DFT results

Formula	Space group	Theory	Result
tetragonal Ba$_{2}$Pt$_{4}$Sb$_{3}$As	No. 115	r2SCAN	cell volume 235.9 Å³; number of formula units Z 1
orthorhombic V$_{6}$WMo	No. 38	r2SCAN	unit cell volume (16 atoms) 221.5 Å³; volume per atom 13.85 Å³
Sc3Zr2Bi3	P63/mcm	r²SCAN+rVV10	unit cell volume (16 atoms) 383.2 Å³
tetragonal TiVZn$_{4}$	No. 123	PBEsol	cell volume V (Z = 1) 82.76 Å³
cubic Ca$_{7}$Mg	No. 229	r2SCAN	unit-cell volume (Z = 2) 639.4 Å³
tetragonal Ag$_{2}$IrNiCu$_{2}$Al$_{2}$	No. 115	PBEsol	cell volume 108.0 Å³; number of formula units Z 1
monoclinic YCd$_{4}$O(BO$_{3}$)$_{3}$	No. 8	RPBE	volume of the conventional unit cell 460.4 Å³; number of atoms in the cell 36
orthorhombic Zr$_{2}$AlGeSi$_{2}$	No. 38	r2SCAN	cell volume V 208.7 Å³; number of atoms in the cell 12
rhombohedral Li$_{2}$Ni$_{3}$Si	No. 166	r²SCAN+rVV10	cell volume (hexagonal axes) 216.1 Å³; number of atoms in the cell 18
tetragonal SrMg$_{6}$Y	No. 123	HSE06	unit cell volume (8 atoms) 223.2 Å³; volume per atom 27.90 Å³
orthorhombic Cs$_{2}$HgClBr$_{3}$	No. 71	PBEsol	unit cell volume 522.0 Å³; number of atoms in the cell 14; volume per atom 37.29 Å³
orthorhombic PdB	No. 63	r2SCAN	volume of the conventional unit cell 83.56 Å³; number of formula units Z 4; volume per atom 10.45 Å³
rhombohedral MnGe$_{5}$Te$_{6}$Se	No. 160	r2SCAN	volume of the unit cell (hexagonal axes, 39 atoms) 1066 Å³
HgVCl4	Imma	PBE+U	cell volume 655.9 Å³; number of atoms in the cell 24
orthorhombic In$_{2}$PAs	No. 31	PET-OMat-S (machine-learned potential)	unit cell volume 224.0 Å³; number of formula units Z 2
rhombohedral Zn$_{4}$HgSTe$_{4}$	No. 160	HSE12	unit cell volume (hexagonal axes) 846.1 Å³; number of formula units Z 3
AgMn4O8	I4/m	r²SCAN+U	cell volume V 276.6 Å³; number of formula units Z 2; volume per atom 10.64 Å³
tetragonal InAlP$_{2}$	No. 122	optB88-vdW	cell volume 372.5 Å³; number of formula units Z 4
orthorhombic In$_{2}$GaBP$_{3}$Sb	No. 38	PET-OMat-S (machine-learned potential)	unit cell volume (16 atoms) 366.5 Å³
Y2ZrO3	P-3m1	MACE-MPA-0 (machine-learned potential)	volume of the conventional unit cell 83.04 Å³; number of formula units Z 1
monoclinic LaYGaGe	No. 5	PBEsol	unit cell volume (Z = 2) 196.1 Å³
orthorhombic BiPb$_{2}$NbO$_{6}$	No. 38	r2SCAN	volume of the unit cell 339.8 Å³; number of atoms in the cell 20; volume per atom 16.99 Å³
wurtzite HgS	P63mc	LDA	unit cell volume 99.38 Å³; number of atoms in the cell 4
tetragonal Sr$_{3}$CuFe$_{2}$O$_{6}$	No. 123	r²SCAN+rVV10	conventional cell volume 160.8 Å³; number of formula units Z 1